Computed values

Hf2ZnAl3 (P63/mmc) | r2SCAN | energy above the convex hull: 20 meV per atom | E_coh: 4.64 eV/atom | total density of states (TDOS) at EF: 0.45 per eV per atom | band value of the electronic specific heat coefficient: 6.36 mJ/(mol K²) | mass density: 8.29 g cm⁻³ | formation energy with SOC: -0.481 eV/atom
orthorhombic Fe1 Ru5 (Amm2) | r2SCAN | energy above the convex hull: 52 meV per atom | E_coh: 5.97 eV/atom | total density of states (TDOS) at EF: 0.74 per eV per atom | band value of the electronic specific heat coefficient: 10.44 mJ/(mol K²) | mass density: 11.71 g cm⁻³
tetragonal Ba1 Cr2 La2 O7 (I4/mmm) | r2SCAN+U | Cv (T = 50 K): 40 J/(mol K) | Cv (T = 100 K): 107 J/(mol K) | Cv (T = 200 K): 199 J/(mol K) | Cv (T = 298 K): 242 J/(mol K) | Cv (T = 600 K): 282 J/(mol K) | Cv (T = 1000 K): 293 J/(mol K)
Nb6VPd (I4/mmm) | r2SCAN | energy above the convex hull: 76 meV per atom | E_coh: 5.96 eV/atom | total density of states (TDOS) at EF: 0.87 per eV per atom | band value of the electronic specific heat coefficient: 16.48 mJ/(mol K²) | mass density: 8.65 g cm⁻³
a-Fe0.58B0.26Zr0.11Mo0.05 | r2SCAN (remark: a learned potential made the glass) | vibrational entropy (300 K): 2.96 k_B per atom | ZPE: 51.2 meV per atom
trigonal Hg1 K1 O8 S2 (P-3) | r2SCAN | energy above the convex hull: 90 meV per atom | E_coh: 3.80 eV/atom | total density of states (TDOS) at EF: 0.46 per eV per atom | band value of the electronic specific heat coefficient: 13.1 mJ/(mol K²) | mass density: 4.10 g cm⁻³ | formation energy with SOC: -1.305 eV/atom
orthorhombic Ir1 Ti1 (Cmcm) | r2SCAN | energy above the convex hull: 9 meV per atom | E_coh: 6.85 eV/atom | total density of states (TDOS) at EF: 0.27 per eV per atom | band value of the electronic specific heat coefficient: 1.30 mJ/(mol K²) | mass density: 13.04 g cm⁻³ | formation energy with SOC: -0.940 eV/atom
hexagonal Ni2 Pt1 Zn3 Zr3 (10-10) (P-62m), 12.0 Å thin film | PBEsol+DMFT | Sommerfeld parameter γ: 17.748 mJ/(mol K²)
CsCl-type CsI (Pm-3m), at 0.5 GPa | r2SCAN | linear CTE α_avg (300 K): 38.45 ppm/K | Gruneisen gamma at 300 K: 1.958 | isobaric heat capacity at 300 K: 52.96 J/(mol K) | absolute entropy at 298.15 K: 119.74 J/(mol K); vs measured: CsI (CsCl structure, Pm-3m) at ambient pressure: Grüneisen parameter 2.01 (high-temperature limit); CsI (Pm-3m) at ambient pressure: linear thermal expansion coefficient 48.6 10⁻⁶/K (traces of 0.01% Na, 0.05% Rb), heat capacity 52.18 J/(mol K) (293 K), standard entropy 29.41 cal/(mol K) (298 K)
orthorhombic Ce1 Ge1 Rh1 (Pnma) | r2SCAN | energy above the convex hull: 22 meV per atom | E_coh: 5.39 eV/atom | total density of states (TDOS) at EF: 1.29 per eV per atom | band value of the electronic specific heat coefficient: 9.12 mJ/(mol K²) | mass density: 8.84 g cm⁻³
rhombohedral N3 Ti2 Zr1 (R32) | PBEsol+DMFT | Sommerfeld parameter γ: 6.198 mJ/(mol K²)
monoclinic Co2 Cu1 Se3 (C2/m) | PET-OMat, harmonic, at constant volume, on a structure that the potential relaxed and DFT didn't | constant-volume heat capacity CV at 298 K (MLIP, harmonic approximation): 142.2 J/(mol K)
orthorhombic Cu1 Ga4 Mg2 Ni1 (Amm2) | r2SCAN | energy above the convex hull: 2 meV per atom | E_coh: 3.18 eV/atom | total density of states (TDOS) at EF: 0.25 per eV per atom | band value of the electronic specific heat coefficient: 4.64 mJ/(mol K²) | mass density: 6.01 g cm⁻³
orthorhombic Co3 Cu6 Ti2 Zr1 (Fmmm) | PBEsol+DMFT | Sommerfeld parameter γ: 10.96 mJ/(mol K²)
orthorhombic Au1 Ga1 Ti1 Zn1 (Pmmm) | PBEsol+DMFT | Sommerfeld parameter γ: 5.836 mJ/(mol K²)
CuNiMnTe3 (P21/m) | r2SCAN+rVV10 | energy above the convex hull: 71 meV per atom | E_coh: 3.58 eV/atom | total density of states (TDOS) at EF: 0.44 per eV per atom | band value of the electronic specific heat coefficient: 6.18 mJ/(mol K²) | mass density: 6.73 g cm⁻³ | formation energy with SOC: -0.236 eV/atom
tetragonal Br1 Cl5 Hf1 Rb2 (I4mm) | r2SCAN+rVV10 | 50 K vibrational entropy: 83.7 J/(mol K) | 100 K vibrational entropy: 180.0 J/(mol K) | 200 K vibrational entropy: 309.6 J/(mol K) | 298 K vibrational entropy: 393.3 J/(mol K) | 600 K vibrational entropy: 546.3 J/(mol K) | 1000 K vibrational entropy: 660.6 J/(mol K)
orthorhombic B1 Cr1 (Cmcm) | r2SCAN | Cv (T = 50 K): 1.0 J/(mol K) | Cv (T = 100 K): 8.2 J/(mol K) | Cv (T = 200 K): 23.6 J/(mol K) | Cv (T = 298 K): 33.2 J/(mol K) | Cv (T = 600 K): 44.4 J/(mol K) | Cv (T = 1000 K): 47.8 J/(mol K); vs measured: heat capacity 8.561 cal/(mol K) (298 K)
rhombohedral Co3 Hf4 Ir1 (R-3m) | r2SCAN | energy above the convex hull: 0.0 meV per atom | E_coh: 6.44 eV/atom | total density of states (TDOS) at EF: 0.40 per eV per atom | band value of the electronic specific heat coefficient: 7.44 mJ/(mol K²) | mass density: 13.72 g cm⁻³ | formation energy with SOC: -0.604 eV/atom
orthorhombic Cd1 Pd2 Sr2 (Immm) | r2SCAN, harmonic, at constant volume | molar heat capacity at constant volume at 298 K (harmonic, r²SCAN): 122.5 J/(mol K)
Co2ZrGe2 (I4/mmm) | PBEsol+DMFT | Sommerfeld parameter γ: 9.930 mJ/(mol K²)
cubic Fe15 Mn1 (Pm-3m) | r2SCAN | Cp(300 K): 379 J/(mol K) | specific heat c at T = 300 K: 0.424 J/g·K | electronic heat capacity: 6 J/(mol K)
orthorhombic Fe1 Rh1 V2 (Pmma) | r2SCAN | energy above the convex hull: 124 meV per atom | E_coh: 5.05 eV/atom | total density of states (TDOS) at EF: 0.83 per eV per atom | band value of the electronic specific heat coefficient: 7.84 mJ/(mol K²) | mass density: 8.16 g cm⁻³
Cu8In3Sn (P3m1) | r2SCAN | energy above the convex hull: 51 meV per atom | E_coh: 3.45 eV/atom | total density of states (TDOS) at EF: 0.21 per eV per atom | band value of the electronic specific heat coefficient: 6.0 mJ/(mol K²) | mass density: 9.05 g cm⁻³ | formation energy with SOC: 0.020 eV/atom